{"compound": "Bi2PtSe4Te", "space_group": "P3m1", "method": "r2SCAN+D4", "unit cell volume (Z = 1) [Å³]": 216.7, "volume per atom [Å³]": 27.09}
{"compound": "Zn2Sb2O7", "space_group": "C2/m", "method": "GGA-PBEsol", "unit cell volume [Å³]": 316.8, "number of formula units Z": 2}
{"compound": "InPbPdPt", "space_group": "Cmcm", "method": "GGA-PBEsol", "unit cell volume [Å³]": 307.4, "number of formula units Z": 4}
{"compound": "mercury selenide", "space_group": "Pnma", "method": "optB86b-vdW", "unit cell volume (Z = 4) [Å³]": 217.8}